First-principles data

Al2Ru (I4/mmm, tetragonal) by DFT-r2SCAN -> energy of formation -0.76 eV/atom
Sn2InPd2Au (P-3m1, trigonal) by DFT-PBEsol -> energy of formation -0.30 eV/atom